triclinic C7H5BrClNO2 (P1) by r2SCAN+rVV10 → 2p orbital population per C atom (occupied states) 2.6, occupied C 2p band centre relative to the VBM -5.03 eV, 1s orbital population per H atom (occupied states) 0.7, occupied H 1s band centre relative to the VBM -5.17 eV, 2p orbital population per O atom (occupied states) 4.3, occupied O 2p band centre relative to the VBM -3.59 eV
tetragonal Cu2WSe4 (P-42m) by r2SCAN + SOC (remark: The undoped crystal's own electrons and holes change the coefficient by 10 μV/K or more up to 10¹⁸ per cm³ at 900 K, and the second set's often at heavier doping and lower temperature too. Those values hang on the gap, and on giving electrons and holes the same relaxation time. r2SCAN usually makes a gap too narrow. HSE06 gives these bands a gap of 1.59 eV) → σ_aa/τ at zero doping and T = 600 K 0.00034 ×10¹⁸ per Ω m s, σ_aa/τ at zero doping and T = 900 K 0.019 ×10¹⁸ per Ω m s, σ_c/τ (undoped, 600 K) 0.00034 ×10¹⁸ per Ω m s, σ_c/τ (undoped, 900 K) 0.020 ×10¹⁸ per Ω m s
trigonal HgVAsO6 (P312) by r2SCAN meta-GGA → ΔE_hull 64 meV/atom, energy of cohesion 4.31 eV/atom, volumetric mass density 6.73 g/cm3, formation energy per atom including spin-orbit coupling -1.524 eV/atom
rhombohedral ReMoS2Se2 (R3m) by rev-vdW-DF2 → calculated E_gap 0.00 eV
arsenopyrite-type FeAsSe by r2SCAN meta-GGA → mean Bader basin volume V_Bader of Fe 10.5 Å^3, mean Bader basin volume V_Bader of As 17.8 Å^3, mean Bader basin volume V_Bader of Se 18.8 Å^3
Hf3TiFe4 (P4/mmm) by WC → near-Fermi-level density of states (DOS, window half-width ≈ 0.2 eV) 0.431 states/eV per atom
cubic Ga3AlSb4 (P-43m), silicon substituting for gallium by r2SCAN+rVV10 with HSE06 band edges → transition level ε(0/+) measured from the VBM 1.05 eV, transition level ε(0/+) measured down from the CBM 0.01 eV
amorphous Zr–Lu–O–N (27.1 at.% Zr, 13.4 at.% Lu, 29.7 at.% O and 29.7 at.% N) by r2SCAN+rVV10 (remark: a learned potential made the glass) → c_v (harmonic, 500 K) 0.394 J/g·K, c_v (harmonic, 600 K) 0.406 J/g·K
tetragonal Zr6RhPt (I4/mmm) by r2SCAN meta-GGA → elastic stiffness constant C11 189 GPa, elastic stiffness constant C12 110 GPa, elastic stiffness constant C13 92.5 GPa, elastic stiffness constant C33 150 GPa, elastic stiffness constant C44 65.5 GPa, elastic stiffness constant C66 57.7 GPa
monoclinic La2Rh3Cu7 (P2/m) by r2SCAN meta-GGA → La 5d PDOS at E_F (states/eV/La atom) 0.35, La 4f PDOS at E_F (states/eV/La atom) 0.044, Rh 4d PDOS at E_F (states/eV/Rh atom) 0.56, Cu 3d PDOS at E_F (states/eV/Cu atom) 0.097
rhombohedral Sc2O3 (R-3c) by AMSET without the carriers' screening of phonons (r2SCAN's bands fitted to HSE06's, with spin-orbit coupling) → relative contribution of polar optical phonons to hole scattering in the pure crystal at 600 K 89 %, best-to-worst-axis S²σ ratio at 600 K from AMSET, at the hole concentration that maximises the best-axis S²σ 1.8, AMSET best-axis power factor S²σ at optimal hole doping at 600 K 7.7 μW/(cm K²), AMSET electrical conductivity at 600 K for a hole concentration of 10¹⁹ cm⁻³ 1 S/cm, μ_h (p = 10¹⁹ cm⁻³, 600 K, AMSET) 1 cm² V⁻¹ s⁻¹
tetragonal Ag4Zn4Ga (I4/mmm) by r2SCAN meta-GGA (remark: metallic, and in good metals electrons carry most of the heat) → ratio of bulk to shear moduli (K/G) 4.10, longitudinal acoustic velocity 3.78 km/s, transverse sound velocity 1.62 km/s, Debye velocity 1.83 km/s, T_D 218 K, minimum lattice thermal conductivity 0.62 W/(m K)
monoclinic Sc5Pd2Pt5 (C2/m) by r2SCAN meta-GGA → width of the hyperbolic frequency range 0.00 eV, mean interband ε″ (800–2500 nm) 44
Pnma SrSnO3(010) on I4/mmm Ba2ZrO4(001) by r2SCAN+rVV10 → work per unit area to separate the interface into two free surfaces 3.13 J/m^2, minimum distance across the interface d_min 2.04 Å, interfacial dipole shift 2.04 eV
trigonal CaEu3Nb2O9 (P-3m1) by r2SCAN meta-GGA → magnetic polarization J 1.15 T
cubic FeAlSb (F-43m) by r2SCAN+rVV10 → volumetric mass density 6.25 g/cm3